Calculated properties

Within HSE06, of the electrons alone, at long wavelengths, RbGdTi2O6 (Cmc21) is found to have a refractive index of 2.089 and a birefringence of 0.125.

Within HSEsol, C-type scandium oxide (remark: of the electrons alone, at long wavelengths) is found to have a refractive index of 1.99 and a birefringence of 0.000. In the lab, it shows a refractive index of 1.994 (at 589 nm).